We ran DFT-PBE on In3Cu5O4 in P2 and found that its cell volume V (Z = 1) is 208.0 Å³.
When O3-NaTiO2 in R-3m is calculated with r²SCAN+U, the conventional cell volume (hexagonal axes, 12 atoms) is 132.5 Å³.